[DFT-r2SCAN] Ti4GaSb [P4/mcc]: unit cell volume = 215.2 Å³, number of atoms in the cell = 12
[PET-OMAD-S (machine-learned potential)] CdS2Zn [P-4m2, No. 115]: unit cell volume = 87.34 Å³, number of formula units Z = 1